Computed values

Calculations on cubic pyrochlore Y2Ge2O7 with r²SCAN yield a root-mean-square displacement of Y along one axis at 0 K of 0.036 Å, a root-mean-square displacement of Ge along one axis at 0 K of 0.032 Å and a root-mean-square displacement of O along one axis at 0 K of 0.051 Å.